{"formula": "tetragonal PZT 50/50", "sg": "I4mm, tetragonal", "case": "K replacing Pb", "xc": "a hydrogen-like model (on r²SCAN's band mass)", "remark": "a hydrogen-like estimate", "acceptor energy level EA measured from the top of the valence band [eV]": 0.00, "ionization energy of the deepest defect level, measured from the nearer band edge [eV]": 0.00}
{"formula": "orthorhombic AgSbSe", "sg": "Pnma, orthorhombic", "case": "interstitial Br", "xc": "a hydrogen-like model (on r²SCAN+rVV10's band mass)", "remark": "a hydrogen-like estimate", "acceptor energy level EA measured from the top of the valence band [eV]": 0.02, "ionization energy of the deepest defect level, measured from the nearer band edge [eV]": 0.02}
{"formula": "monoclinic BeZrI6", "sg": "Cm, monoclinic", "case": "Li replacing Be", "xc": "r²SCAN+rVV10, against HSE06's band edges", "remark": "relaxed again to a b axis 6% shorter than its try's", "acceptor energy level EA measured from the top of the valence band [eV]": 0.65, "ionization energy of the deepest defect level, measured from the nearer band edge [eV]": 0.65}
{"formula": "monoclinic Sn2Te5", "sg": "C2/m, monoclinic", "case": "interstitial O", "xc": "r²SCAN+rVV10, against HSE06's band edges", "acceptor energy level EA measured from the top of the valence band [eV]": 0.09, "ionization energy of the deepest defect level, measured from the nearer band edge [eV]": 0.09}
{"formula": "B8 magnesium telluride", "case": "As replacing Te", "xc": "r²SCAN+rVV10, against HSE06's band edges", "acceptor energy level EA measured from the top of the valence band [eV]": 0.15, "ionization energy of the deepest defect level, measured from the nearer band edge [eV]": 0.15, "defect luminescence band maximum [eV]": 0.93, "classical carrier capture barrier ΔEb [eV]": 0.50}
{"formula": "monoclinic PbCd3Si2O9", "sg": "P2_1/c, monoclinic", "case": "Na replacing Cd", "xc": "r²SCAN, against HSE06's band edges", "acceptor energy level EA measured from the top of the valence band [eV]": 1.19, "ionization energy of the deepest defect level, measured from the nearer band edge [eV]": 0.98}
{"formula": "tetragonal MgCdTe2", "sg": "P-4m2, tetragonal", "case": "Ag replacing Mg", "xc": "r²SCAN+rVV10, against HSE06's band edges", "acceptor energy level EA measured from the top of the valence band [eV]": 0.71, "ionization energy of the deepest defect level, measured from the nearer band edge [eV]": 0.71}